Computed values

formula; method; result
Nb (110) [Im-3m] deposited on GaAs (110) [F-43m]; r²SCAN+rVV10; "minimum interfacial distance 2.59 Å; interface dipole (ID) 0.263 eV"
Cmcm CaPtO3(001) on F-43m BP(100); r²SCAN+rVV10; minimum interfacial distance 1.30 Å
Pd13Te3 (111) [Fd-3m] deposited on GeSe (100) [Pnma]; r²SCAN+rVV10; "minimum interfacial distance 2.37 Å; interface dipole (ID) 0.24 eV"
Ru5Si3 (010) [Pbam] deposited on NaBr (100) [Fm-3m]; r²SCAN+rVV10; "minimum interfacial distance 2.68 Å; interface dipole (ID) 1.05 eV"
Ag2F (10-10) [P-3m1] deposited on InGaZnO4 (11-20) [R3m]; r²SCAN+rVV10; "minimum interfacial distance 1.90 Å; interface dipole (ID) 0.37 eV"
LiPb (10-11) [R-3m] deposited on Ba2ZrS4 (001) [I4/mmm]; r²SCAN+rVV10; "minimum interfacial distance 2.40 Å; interface dipole (ID) -0.03 eV"
PbZrO3 (001) [Pbam] deposited on CuAlTe2 (001) [I-42d]; r²SCAN+rVV10; "minimum interfacial distance 2.76 Å; interface dipole (ID) -0.335 eV"
Nb3B4 (001) [Immm] deposited on CsBr (110) [Pm-3m]; r²SCAN+rVV10; "minimum interfacial distance 2.91 Å; interface dipole (ID) 2.83 eV"
Sr2In2O5 (100) [Ima2] deposited on ZnSiAs2 (101) [I-42d]; r²SCAN+rVV10; minimum interfacial distance 1.60 Å
ZrGe2 (010) [Cmcm] deposited on InS (010) [Pnnm]; r²SCAN+rVV10; "minimum interfacial distance 2.47 Å; interface dipole (ID) -2.49 eV"
Re (10-10) [P63/mmc] deposited on InGaP2 (001) [P-4m2] [zincblende (100)]; r²SCAN+rVV10; "minimum interfacial distance 2.34 Å; interface dipole (ID) 0.51 eV"
Cu (111) [Fm-3m] deposited on MnTiO3 (0001) [R-3]; r²SCAN+rVV10; "minimum interfacial distance 2.32 Å; interface dipole (ID) 1.71 eV"
La2BiO2 (101) [I4/mmm] deposited on ZnO (11-20) [P63mc]; r²SCAN+rVV10; "minimum interfacial distance 1.97 Å; interface dipole (ID) -2.10 eV"
Cu3VSe4 (100) [P-43m] deposited on BaTiO3 (100) [P4mm]; r²SCAN+rVV10; "minimum interfacial distance 1.82 Å; interface dipole (ID) 1.29 eV"
AlB2 (10-12) [P6/mmm] deposited on NbAs (001) [I41md], fit 4; r²SCAN+rVV10; "minimum interfacial distance 2.08 Å; CPD 0.976 eV"
Fm-3m Ag(110) on P-62m SrP(10-10); r²SCAN+rVV10; "minimum interfacial distance 2.48 Å; interface dipole (ID) 1.38 eV"
RhSi (110) [P213] deposited on ZnCl2 (010) [Pna21]; r²SCAN+rVV10; "minimum interfacial distance 2.11 Å; interface dipole (ID) -1.17 eV"
Fm-3m Al(110) on C2/m MgV2O6(001); r²SCAN+rVV10; "minimum interfacial distance 1.78 Å; interface dipole (ID) -0.298 eV"
CuAu3 (111) [Pm-3m] deposited on SrMg2Sb2 (0001) [P-3m1]; r²SCAN+rVV10; "minimum interfacial distance 2.64 Å; interface dipole (ID) 1.76 eV"
Pd (100) [Fm-3m] deposited on BaAgP (10-10) [P63/mmc]; r²SCAN+rVV10; "minimum interfacial distance 2.18 Å; interface dipole (ID) 1.63 eV"
Ta4AlC3 (0001) [P63/mmc] deposited on ZnS (100) [F-43m], fit 2; r²SCAN+rVV10; "minimum interfacial distance 2.42 Å; interface dipole (ID) -1.48 eV"
GeSb2Te4 (0001) [R-3m] deposited on Si (111) [Fd-3m]; r²SCAN+rVV10; minimum interfacial distance 2.66 Å
Zr (0001) [P63/mmc] deposited on CdSnAs2 (110) [I-42d]; r²SCAN+rVV10; "minimum interfacial distance 2.64 Å; interface dipole (ID) -0.09 eV"
NbN (100) [Fm-3m] deposited on ScTaO4 (010) [P2/c]; r²SCAN+rVV10; "minimum interfacial distance 2.16 Å; interface dipole (ID) 0.0655 eV"
NbC (100) [Fm-3m] deposited on NbP (001) [I41md]; r²SCAN+rVV10; minimum interfacial distance 2.28 Å
ScGe2 (021) [Cmcm] deposited on LaYO3 (100) [Pnma]; r²SCAN+rVV10; "minimum interfacial distance 1.94 Å; interface dipole (ID) 1.07 eV"
ZrRh3 (111) [Pm-3m] deposited on La4Ti3O12 (0001) [R-3]; r²SCAN+rVV10; "minimum interfacial distance 2.17 Å; interface dipole (ID) 2.28 eV"
Cr3C (010) [Pnma] deposited on La2Si2O7 (001) [P21/c]; r²SCAN+rVV10; "minimum interfacial distance 1.90 Å; interface dipole (ID) 1.54 eV"
Ni3Sn4 (100) [C2/m] deposited on Cd (0001) [P63/mmc]; r²SCAN+rVV10; minimum interfacial distance 2.57 Å
BaZnOS (010) [Cmcm] deposited on Ge (100) [Fd-3m]; r²SCAN+rVV10; minimum interfacial distance 2.55 Å
Pd (111) [Fm-3m] deposited on Ta2O5 (100) [C2/c]; r²SCAN+rVV10; "minimum interfacial distance 2.11 Å; interface dipole (ID) 0.14 eV"
RuO2 (100) [P42/mnm] deposited on Co2MnSi (110) [Fm-3m]; r²SCAN+rVV10; "minimum interfacial distance 1.71 Å; CPD 0.985 eV"